* CaCu$_4$As$_2$ in R-3m: r2SCAN interband contribution to ε$_2$ at 3 eV 12, interband contribution to ε$_2$ at 5 eV 7.5